Task: estimate the PBEsol result for Pt4GeSi (P-6m2).
Answer: cell volume 89.30 Å³ and number of formula units Z 1

Task: estimate the r2SCAN result for tetragonal Na5FeS4 (I-42m, tetragonal).
Answer: cell volume V (20 atoms) 464.2 Å³

Q: What does MACE-MPA-0 (machine-learned potential) give for Nb4VC2N3 (P-6m2)?
A: The volume of the unit cell is 108.2 Å³, the number of formula units Z is 1 and the volume per atom is 10.82 Å³.

Q: What does r2SCAN give for LaNbSn2 (Cmcm)?
A: The unit cell volume is 873.0 Å³, the number of formula units Z is 8 and the volume per atom is 27.28 Å³.

Q: What does r2SCAN give for tetragonal CsPd2Se2 (I4/mmm, tetragonal)?
A: The volume of the conventional unit cell is 260.8 Å³ and the number of formula units Z is 2.

Q: What does Stillinger-Weber (force field) give for trigonal Zn6SSeTe4 (P3m1, trigonal)?
A: The cell volume is 311.5 Å³, the number of atoms in the cell is 12 and the volume per atom is 25.96 Å³.

Q: What does N12 give for tetragonal SnZnHg2S4 (P-42m, tetragonal)?
A: The unit cell volume is 204.1 Å³ and the number of formula units Z is 1.

Task: estimate the SevenNet-l3i5 (machine-learned potential) result for monoclinic Ba2Mg6PbSi2 (Cm, monoclinic).
Answer: cell volume (44 atoms) 1240 Å³ and volume per atom 28.18 Å³

Q: What does r²SCAN+rVV10 give for AgAuF2 (C2/m)?
A: The unit cell volume (Z = 2) is 117.9 Å³.

Task: estimate the r²SCAN+rVV10 result for triclinic C20H22CuO4 (P-1, triclinic).
Answer: unit cell volume (47 atoms) 411.2 Å³

Q: What does LDA give for hexagonal NiO2 (P63mc, hexagonal)?
A: The cell volume V is 55.78 Å³ and the number of formula units Z is 2.

Task: estimate the r2SCAN result for tetragonal CaZrIr2Al (I-4m2, tetragonal).
Answer: unit cell volume (10 atoms) 202.1 Å³

Q: What does PET-OMat-S (machine-learned potential) give for ScNiNS (P4/mmm)?
A: The unit-cell volume (Z = 1) is 52.12 Å³.

Task: estimate the r²SCANh result for tetragonal double perovskite Sr2CdWO6.
Answer: unit-cell volume (20 atoms) 271.0 Å³

Q: What does r²SCAN+rVV10 give for rhombohedral La2Se3 (R-3m, rhombohedral)?
A: The unit cell volume (hexagonal axes) is 494.9 Å³, the number of atoms in the cell is 15 and the volume per atom is 32.99 Å³.

Q: What does r2SCAN give for orthorhombic SrNi2Si (Pmmn, orthorhombic)?
A: The volume of the unit cell (Z = 2) is 146.6 Å³ and the volume per atom is 18.33 Å³.

Q: What does HSE06 give for rhombohedral IrPTe (R3, rhombohedral)?
A: The unit-cell volume (hexagonal axes, Z = 12) is 659.2 Å³.

Task: estimate the Stillinger-Weber (force field) result for trigonal Hg5ZnS4Te2 (P3m1, trigonal).
Answer: unit-cell volume 317.4 Å³ and number of atoms in the cell 12

Task: estimate the PBE result for monoclinic MgZrTa2O8 (Cm, monoclinic).
Answer: unit cell volume 312.2 Å³ and number of atoms in the cell 24

Q: What does PBEsol give for rhombohedral ZnHgSeTe (R3m, rhombohedral)?
A: The volume of the conventional unit cell (hexagonal axes) is 340.2 Å³, the number of formula units Z is 3 and the volume per atom is 28.35 Å³.

Q: What does r2SCAN give for NiTi7O16 (P2/c)?
A: The unit cell volume (Z = 2) is 535.2 Å³.

Task: estimate the EAM (force field) result for tetragonal TiAl (P4/nmm, tetragonal) (remark: doubtful: it relaxed to a cell whose proportions differ from the given one's by over 8%).
Answer: unit-cell volume 66.32 Å³, number of atoms in the cell 4 and volume per atom 16.58 Å³

Task: estimate the r²SCAN-L result for tetragonal ZrTiTa2Si2 (P4mm, tetragonal).
Answer: cell volume V (6 atoms) 104.6 Å³

Q: What does PBEsol give for tetragonal VFe3 (I4/mmm, tetragonal) (remark: doubtful)?
A: The cell volume V is 90.86 Å³ and the number of formula units Z is 2.